isotropic Eliashberg theory in r2SCAN gives Y2NiBeSi2 (Pmm2) (spin-orbit: if heavy) an isotropic Eliashberg T_c (r2SCAN, SOC-corrected where applicable) of 0.0 K. isotropic Eliashberg theory in r2SCAN gives Sc₈O₅N (Pmmm) (spin-orbit: if heavy) an isotropic Eliashberg T_c (r2SCAN, SOC-corrected where applicable) of 1.2 K.